Computed values

- fluorite-type neptunium dihydride: r²SCAN interband ε2 (0.5 eV) 6.0, interband ε2 (0.75 eV) 21, interband ε2 (1 eV) 16, interband ε2 (1.25 eV) 12, interband ε2 (1.5 eV) 9.0, interband ε2 (2 eV) 12
- NbLiCu4 in F-43m: GGA-PBEsol lowest optical phonon at the zone centre (negative if imaginary) 89.82 cm⁻¹, electron-phonon coupling constant λ 0.406, electrons' mean free path at 300 K 3.248 nm
- Cu3VSe4 in Imm2: GGA-PBEsol volume 20.0 Å³ per atom
- Ag2HfBr6 in P-31m: rVV10 (remark: doubtful) mean electron mass 0.60 electron masses